Calculated properties

Q: What does r2SCAN+rVV10 give for Ba5La3S8 (R-3m, #166)?
A: The occupied S 3p band center relative to the Fermi level is -4.07 eV.